formula & space group & method & result \\
\hline
monoclinic Mg₂Cd₄SeSTe₄ & Cm & MS-PBEl & unit cell volume 767.4 Å³; number of atoms in the cell 24 \\
HfZrIn & P63/mmc & HSE06 & unit cell volume (6 atoms) 132.0 Å³ \\
Hf$_2$ZrCo$_3$ & P4/mmm & MACE-MPA-0 (machine-learned potential) & unit cell volume 95.03 Å³; number of formula units Z 1 \\
IrPd & P4/mmm & PET-OMAD-S (machine-learned potential) & unit cell volume 28.39 Å³; number of formula units Z 1 \\
KInH & R-3m & PET-MAD-S 1.6 (machine-learned potential) & unit cell volume (hexagonal axes, Z = 6) 466.6 Å³; volume per atom 25.92 Å³ \\
wurtzite zinc telluride & - & LDA & unit cell volume (4 atoms) 107.9 Å³ \\
ordered SrSe$_{0.5}$S$_{0.5}$ & P4/mmm & r2SCAN+D3(BJ) & unit cell volume (4 atoms) 115.2 Å³ \\
Ba$_3$Ga(BO$_3$)$_3$ & R-3 & r2SCAN & unit cell volume (hexagonal axes) 1260 Å³; number of atoms in the cell 96 \\
tetragonal PaPd₆In & P4/mmm, no. 123 & r2SCAN & unit cell volume 133.8 Å³; number of atoms in the cell 8; volume per atom 16.72 Å³ \\
SnSi$_2$ & I-4m2 & PET-OMAD-S (machine-learned potential) & unit cell volume 292.5 Å³; number of formula units Z 4 \\
Mg$_4$Ag$_3$PtSb$_4$ & P-43m & r2SCAN-L & unit cell volume (Z = 1) 270.7 Å³ \\
ordered Mg$_{0.5}$Zn$_{0.5}$Rh & Fm-3m & HSEsol & unit cell volume (16 atoms) 217.4 Å³ \\
Li2MgH4 & Fd-3m & HSE06 & unit cell volume 528.1 Å³; number of atoms in the cell 56 \\
NiCu$_6$Ge & P-6m2 & MS1 & unit cell volume 92.22 Å³; number of atoms in the cell 8 \\
perovskite-type LuRh$_3$B & - & r2SCAN & unit cell volume 71.05 Å³; number of atoms in the cell 5 \\
Ba2RhPdGa6 & R-3m & r2SCAN & unit cell volume (hexagonal axes, Z = 3) 667.8 Å³; volume per atom 22.26 Å³ \\